Simulation summary

r2SCAN predicts that tetragonal Mn<sub>4</sub>Fe<sub>10</sub>AlB<sub>4</sub> (P-4m2) has a misfit strain for the best symmetry-preserving match to MgO(001) of 3.6 %, a minimal coincident interface area (MCIA) with MgO(001) at 2% tolerance of 80 Å², a misfit strain for the best simple symmetry-preserving match to MgO(001) of 3.6 % and a strain ε at the optimal simple lattice match with MgO(001) of 3.6 %.